Calculated properties

zinc-blende SiGe in F-43m, P on Ge's site, an ordered alloy
functional: hybrid DFT (HSE06)
net spin moment (charge +1): 0 μB

Mg4Pd5Al in P4/mmm
functional: DFT (r2SCAN)
unscreened plasma energy of free electrons: 6.35 eV
least unscreened plasma energy over polarisations: 6.18 eV
lowest plasmon: 14.81 eV
plasmonic quality −ε1/ε2 at 633 nm: 1.3
sunlight absorbed by an opaque piece: 26 %
daylight through a 10 nm film: 45 %

BaCaLaSbO6 in P-1
functional: hybrid DFT (HSE06)
electronic permittivity: 3.72
refractive index: 1.93
birefringence: 0.026
reflectance below the gap: 0.101
electronic polarisability: 17.3 Å³ per formula unit

RuAl(110) on TiN(110) (rock salt structure)
functional: r2SCAN+rVV10
work of separation: 3.64 J/m²
work of adhesion (at most twice the metal's surface energy): 3.64 J/m²
contact angle: 70 degrees
spacing: 2.15 Å

beta-C2S
functional: DFT (r2SCAN)
mean static permittivity: 12.1
mean polar phonon: 63 meV
mean phonon: 50 meV

Fe4Co5 in I4/mmm
functional: DFT (r2SCAN)
absorption of a small sphere in water (400 to 700 nm): 15 μm²/μm³
absorption of a small sphere in water (700 to 1350 nm): 6.0 μm²/μm³

Fe3(BO3)F3 in P6_3/m
functional: r2SCAN+U
rms displacement at 298 K (F, c): 0.095 Å
rms displacement at 298 K (F, perpendicular to c): 0.109 Å

AlTi2V2N3 in P6_3/mmc
functional: DFT (r2SCAN)
chroma C*: 3
lightness L*: 82
redness a*: 0.00
yellowness b*: 3
least plasma energy over polarisations: 1.02 eV
ratio of the second-greatest to the greatest of the three principal plasma energies: 0.44